Computed values

| formula | space group | case | method | result |
|---|---|---|---|---|
| strontium cadmium tin selenide SrCdSnSe$_4$ | Ama2, #40 | - | r2SCAN+rVV10 | four-phonon contribution to the total scattering rate of heat-carrying phonons at 300 K (BTE, r2SCAN) 9 %; max. principal κ$_L$ (300 K, BTE, r2SCAN) 1.26 W/m·K |
| Br1 La1 N2 Th1 | P3m1, #156 | temperature: 300 | r2SCAN meta-GGA | four-phonon contribution to the total scattering rate of heat-carrying phonons at 300 K (BTE, r2SCAN) 12 %; mean free path above which phonons carry half of the heat at 300 K (Boltzmann transport, r²SCAN) 41.9 nm |